Calculated properties

When C4Cl3N5S3 (P21/m, #11) is calculated with r2SCAN+rVV10, the unit-cell volume is 498.9 Å³ and the number of atoms in the cell is 30.
When As4Bi4Cd3Hg (P3m1, #156) is calculated with DFT (r2SCAN), the cell volume V is 322.5 Å³ and the number of formula units Z is 1.
When CoCuMg6O8 (P4/mmm, #123) is calculated with r2SCAN+U, the cell volume is 149.4 Å³ and the number of atoms in the cell is 16.
We ran DFT (r2SCAN) on h-BH4Li and found that its conventional cell volume is 109.6 Å³ and its number of formula units Z is 2.